{"compound": "PdNi2Sn4", "space_group": "R-3m, rhombohedral", "system": "neutral Sn on the Pd site (Sn_Pd), vs. pure elements, 28 atoms/cell", "method": "DFT-r2SCAN", "remark": "doubtful", "formation energy [eV]": 1.53}
{"compound": "SrCo2Al9", "space_group": "P6/mmm", "system": "neutral Al vacancy, site 6m at 0.22 0.43 0.5, Al-rich", "method": "DFT-r2SCAN", "formation energy [eV]": 2.42}
{"compound": "CaHfO3", "space_group": "R-3, rhombohedral", "system": "neutral O vacancy (V_O), μ_O at the O-rich limit", "method": "DFT-r2SCAN", "formation energy [eV]": 7.06}
{"compound": "LaCr2Al20", "space_group": "Fd-3m, cubic", "system": "neutral La vacancy (V_La), μ_La at the La-rich limit", "method": "DFT-r2SCAN", "formation energy [eV]": 2.79}
{"compound": "ordered InGaS2.5Se0.5", "space_group": "C2, monoclinic", "system": "neutral S vacancy (V_S) (site 1 of 3), vs. pure elements, 30 atoms/cell", "method": "DFT (LDA)", "remark": "doubtful: it includes the strain energy of another functional's geometry", "formation energy [eV]": 1.74}
{"compound": "YRuSi", "space_group": "Pnma", "system": "neutral Ru vacancy, Ru-rich", "method": "DFT-r2SCAN", "formation energy [eV]": 1.47}
{"compound": "CaCuSi4O10", "space_group": "P4/ncc", "system": "neutral Ca vacancy, Ca-rich", "method": "DFT-r2SCAN", "formation energy [eV]": 9.71}
{"compound": "CoNi3Ge4", "space_group": "Pm, monoclinic", "system": "neutral Ni vacancy (V_Ni) (site 1 of 3), vs. pure elements, 32 atoms/cell", "method": "PET-OMat-S (machine-learned potential)", "formation energy [eV]": 1.16}